DFT results

schafarzikite-type CoSb2O4 was studied in r2SCAN+U, where its conventional cell volume (28 atoms) equals 435.1 Å³.

Bi2RhCa6 (space group P-62m, #189) was studied in r2SCAN+rVV10, where its volume of the conventional unit cell (Z = 1) equals 270.4 Å³.

Within PBEsol, GaSc2P (space group Cmcm, #63) is found to have a unit cell volume of 300.4 Å³ and a number of atoms in the cell of 16.

Within mBEEF, GaPt2Zr (space group P63/mmc, #194) is found to have a conventional cell volume of 133.9 Å³ and a number of atoms in the cell of 8.

Dy2SiTe (space group R-3m, #166) was studied in PBE, where its volume of the unit cell (hexagonal axes, Z = 3) equals 327.4 Å³.

Within r2SCAN, In3SbS6 (space group P21/m, #11) is found to have a cell volume (Z = 2) of 479.8 Å³.

Within PBEsol, As2O2Se (space group I4/mmm, #139) is found to have a conventional cell volume of 139.4 Å³ and a number of atoms in the cell of 10.

Ru2Mo3Cr (space group R-3m, #166) was studied in HISS, where its volume of the unit cell (hexagonal axes) equals 256.1 Å³ and its number of atoms in the cell equals 18.

Within r2SCAN+U+rVV10, MnRbO2 (space group P21/m, #11) is found to have a unit cell volume (8 atoms) of 123.0 Å³ and a volume per atom of 15.38 Å³.

Within r2SCAN+rVV10, Sn4Sb2TeSe (space group Fmm2, #42) is found to have a unit-cell volume of 925.1 Å³ and a number of formula units Z of 4.

WNbCN (space group Fdd2, #43) was studied in SevenNet-l3i5 (machine-learned potential), where its cell volume equals 699.0 Å³ and its number of atoms in the cell equals 64.

RuNiSi4 (space group P4/mmm) was studied in PET-MAD-S 1.6 (machine-learned potential), where its unit cell volume equals 83.49 Å³ and its number of formula units Z equals 1.

Within r2SCAN+rVV10, phoenicochroite (dilead chromate oxide) is found to have a unit cell volume of 503.4 Å³, a number of atoms in the cell of 32 and a volume per atom of 15.73 Å³.

Ni6CoW (space group Fmmm, #69) was studied in HSE06 (remark: doubtful), where its volume of the unit cell (Z = 4) equals 365.7 Å³ and its volume per atom equals 11.43 Å³.

TiP2O6F2 (space group P-3, #147) was studied in r2SCAN+rVV10, where its volume of the conventional unit cell (11 atoms) equals 140.2 Å³ and its volume per atom equals 12.75 Å³.

Within PBEsol, ZnAg2BaGe (space group Imm2, #44) is found to have a unit cell volume (Z = 2) of 223.8 Å³.

Within r2SCAN+rVV10, Sn4CuAu2 (space group R-3m, #166) is found to have a volume of the conventional unit cell (hexagonal axes) of 469.0 Å³ and a number of atoms in the cell of 21.

InAuMg (space group F-43m, #216) was studied in r2SCAN+SOC, where its volume of the conventional unit cell equals 266.4 Å³ and its number of atoms in the cell equals 12.

Within PET-OMat-S (machine-learned potential), SbGaP2 (space group R3m, #160) is found to have a unit cell volume (hexagonal axes) of 321.4 Å³ and a number of atoms in the cell of 12.

Within r2SCAN, ordered LiTaTe0.5Se1.5 (space group P3m1, #156) is found to have a volume of the unit cell (8 atoms) of 153.2 Å³.

WReSeTe3 (space group P3m1) was studied in rev-vdW-DF2, where its unit cell volume equals 287.3 Å³ and its number of atoms in the cell equals 12.

CaTiO3 (space group R-3) was studied in PBEsol, where its unit cell volume (hexagonal axes, Z = 6) equals 359.5 Å³.

Cd3Hg5O8 (space group P1) was studied in PET-OMat-S+D3(BJ) (machine-learned potential), where its cell volume equals 241.0 Å³, its number of formula units Z equals 1 and its volume per atom equals 15.06 Å³.

In3Tl2Rh5Nb5Li5 (space group C2, #5) was studied in r2SCAN+rVV10, where its volume of the unit cell equals 628.0 Å³ and its number of formula units Z equals 2.